Simulation summary

NpPaLiO₆ in P3̄1c by DFT-r2SCAN => mean Bader charge (Li) 0.91 e, mean Bader charge (Pa) 3.04 e, mean Bader charge (Np) 2.83 e, mean Bader charge (O) -1.13 e
NpTlRb₂Se₄ in P2/m by r2SCAN+rVV10 => mean Bader charge (Rb) 0.79 e, mean Bader charge (Tl) 0.75 e, mean Bader charge (Np) 1.86 e, mean Bader charge (Se) -1.05 e
GaLiF₄ in Cmmm by DFT-r2SCAN => mean Bader charge (Li) 0.92 e, mean Bader charge (Ga) 2.20 e, mean Bader charge (F) -0.78 e
Bi₂SnY in P4/mmm by r2SCAN+rVV10 => mean Bader charge (Y) 1.55 e, mean Bader charge (Sn) -0.09 e, mean Bader charge (Bi) -0.73 e
Ga₂CrU in P2₁/m by DFT-r2SCAN => mean Bader charge (U) 0.88 e, mean Bader charge (Cr) -0.01 e, mean Bader charge (Ga) -0.43 e
Sr2Pt4CuSb3 in P-4m2 by DFT-r2SCAN => mean Bader charge (Sr) 1.45 e, mean Bader charge (Pt) -1.03 e, mean Bader charge (Cu) 0.16 e, mean Bader charge (Sb) 0.36 e
ScYSe₂ in R3m by DFT-r2SCAN => mean Bader charge (Y) 1.70 e, mean Bader charge (Sc) 1.50 e, mean Bader charge (Se) -1.60 e
Ta₃ScCa₄N₈ in R3̄m by DFT-r2SCAN => mean Bader charge (Ca) 1.38 e, mean Bader charge (Sc) 1.87 e, mean Bader charge (Ta) 2.41 e, mean Bader charge (N) -1.83 e
AlZnPt₂Co₂Hf₂ in P4̄m2 by DFT-r2SCAN => mean Bader charge (Hf) 1.71 e, mean Bader charge (Co) -0.44 e, mean Bader charge (Pt) -2.23 e, mean Bader charge (Zn) 0.23 e, mean Bader charge (Al) 1.69 e
C₁₂H₁₂Cl₃FN₄O₃S in P1 by r2SCAN+rVV10 => mean Bader charge (F) -0.68 e
BaCd₂P₂O₈ in R3̄ by DFT-r2SCAN => mean Bader charge (Ba) 1.70 e, mean Bader charge (Cd) 1.40 e, mean Bader charge (P) 3.84 e, mean Bader charge (O) -1.52 e
Sn₄Au₃AgBa₂ in P4̄m2 by DFT-r2SCAN => mean Bader charge (Ba) 1.31 e, mean Bader charge (Ag) -0.38 e, mean Bader charge (Au) -1.03 e, mean Bader charge (Sn) 0.21 e
PtAgBi in F-43m by DFT-r2SCAN => mean Bader charge (Pt) -0.77 e, mean Bader charge (Ag) 0.11 e, mean Bader charge (Bi) 0.67 e
RuLaF₆ in Fm3̄m by DFT-r2SCAN => mean Bader charge (La) 2.40 e, mean Bader charge (Ru) 1.88 e, mean Bader charge (F) -0.71 e
Sc3Pd2Si4 in C2/m by DFT-r2SCAN => mean Bader charge (Sc) 1.57 e, mean Bader charge (Pd) -1.10 e, mean Bader charge (Si) -0.63 e
ZrCo2B2 in P21/m by DFT-r2SCAN => mean Bader charge (Zr) 1.79 e, mean Bader charge (Co) -0.31 e, mean Bader charge (B) -0.59 e
C₄H₂₀N₁₈O₂ in P1̄ by r2SCAN+rVV10 => mean Bader charge (C) 1.44 e, mean Bader charge (H) 0.49 e, mean Bader charge (O) -1.27 e, mean Bader charge (N) -0.72 e
PtPrSi in I4₁md by DFT-r2SCAN => mean Bader charge (Pr) 1.68 e, mean Bader charge (Pt) -1.79 e, mean Bader charge (Si) 0.11 e
cubic antiperovskite Cu₃PdN by DFT-r2SCAN => mean Bader charge (Pd) -0.39 e, mean Bader charge (Cu) 0.55 e, mean Bader charge (N) -1.27 e
Nb₂Y₂Ge₂C in I4/mmm by DFT-r2SCAN => mean Bader charge (Y) 1.61 e, mean Bader charge (Nb) 1.08 e, mean Bader charge (Ge) -1.73 e, mean Bader charge (C) -1.91 e
CuPtSi in Pnma by DFT-r2SCAN => mean Bader charge (Pt) -1.46 e, mean Bader charge (Cu) 0.25 e, mean Bader charge (Si) 1.20 e
Fe₂Nb₂Ta₃ in I4/mmm by DFT-r2SCAN => mean Bader charge (Ta) 0.49 e, mean Bader charge (Nb) 0.06 e, mean Bader charge (Fe) -0.79 e
tetragonal CrB by DFT-r2SCAN => mean Bader charge (Cr) 0.84 e, mean Bader charge (B) -0.84 e
PdCrHf₂ in P4/mmm by DFT-r2SCAN => mean Bader charge (Hf) 1.14 e, mean Bader charge (Cr) -0.83 e, mean Bader charge (Pd) -1.44 e
SnGa₆Ag in P1̄ by DFT-r2SCAN => mean Bader charge (Ag) -0.27 e, mean Bader charge (Ga) 0.03 e, mean Bader charge (Sn) 0.07 e
Rb2OsCl4F2 in I4/mmm by r2SCAN+rVV10 => mean Bader charge (Rb) 0.88 e, mean Bader charge (Os) 1.82 e, mean Bader charge (Cl) -0.57 e, mean Bader charge (F) -0.65 e
Sr2CdUS5 in Cmc21 by r2SCAN+rVV10 => mean Bader charge (Sr) 1.55 e, mean Bader charge (Cd) 0.87 e, mean Bader charge (U) 2.09 e, mean Bader charge (S) -1.21 e
ordered CuIn₀.₅Ga₁.₅ in P4̄m2 by DFT-r2SCAN => mean Bader charge (Cu) -0.47 e, mean Bader charge (In) 0.38 e, mean Bader charge (Ga) 0.19 e
K₄RuN₆O₁₂ in R3̄ by DFT-r2SCAN => mean Bader charge (K) 0.90 e, mean Bader charge (Ru) 1.30 e, mean Bader charge (N) 0.42 e, mean Bader charge (O) -0.62 e
Zn₄Cu₂Sc₃ in C2/m by DFT-r2SCAN => mean Bader charge (Sc) 1.54 e, mean Bader charge (Cu) -0.93 e, mean Bader charge (Zn) -0.69 e
C₁₆H₁₅N₃OS in P1̄ by r2SCAN+rVV10 => mean Bader charge (C) 0.18 e, mean Bader charge (H) 0.09 e, mean Bader charge (O) -1.15 e, mean Bader charge (N) -0.98 e, mean Bader charge (S) -0.01 e
MgCuIn2 in Cmcm by DFT-r2SCAN => mean Bader charge (Mg) 1.52 e, mean Bader charge (Cu) -0.93 e, mean Bader charge (In) -0.30 e